First-principles data

## orthorhombic MoN4Ti3 (No. 47)
PBEsol results
unit cell volume (Z = 1): 75.33 Å³
volume per atom: 9.416 Å³

## hexagonal caesium sulphide (No. 194)
PBEsol results
unit cell volume (6 atoms): 216.0 Å³
volume per atom: 36.00 Å³

## monoclinic Au2CsK3P2 (No. 6)
PBEsol results
unit cell volume: 232.4 Å³
number of formula units Z: 1

## LiInO2 (I41/amd)
r²SCAN results
unit cell volume: 174.4 Å³
number of atoms in the cell: 16

## trigonal C6NbSi5 (No. 156)
GFN1-xTB (tight binding) results
unit cell volume: 140.5 Å³
number of formula units Z: 1

## hexagonal In3La3RhSn2 (No. 189)
PBEsol results
unit cell volume: 232.1 Å³
number of formula units Z: 1

## hexagonal AsCuSr (No. 187)
r²SCAN results
unit cell volume (3 atoms): 67.33 Å³

## Ga4P3N (P-43m)
PET-OMat-S (machine-learned potential) results
unit cell volume (Z = 1): 146.4 Å³

## monoclinic Cl2K3N4Na (No. 8)
PET-MAD-S 1.6 (machine-learned potential) results
unit cell volume: 436.5 Å³
number of formula units Z: 2
volume per atom: 21.82 Å³

## orthorhombic Ba5In4S7Te4 (No. 44)
revPBE+D3 results
unit cell volume (40 atoms): 1237 Å³

## orthorhombic Ni2Si3W (No. 26)
optPBE-vdW results
unit cell volume: 159.5 Å³
number of atoms in the cell: 12

## orthorhombic Co2Ge2Y (No. 69)
PBEsol results
unit cell volume: 304.9 Å³
number of formula units Z: 4

## monoclinic AsS2SeTl3 (No. 8)
PBE results
unit cell volume: 422.7 Å³
number of atoms in the cell: 14
volume per atom: 30.19 Å³

## tetragonal iron trigallide (No. 136)
revTPSS results
unit cell volume: 245.1 Å³
number of formula units Z: 4

## cubic anhydrous zinc sulfate (No. 218)
r²SCAN results
unit cell volume: 675.7 Å³
number of formula units Z: 6

## rhombohedral O6Pb2SnZr (No. 160)
revTPSS results
unit cell volume (hexagonal axes, 30 atoms): 431.4 Å³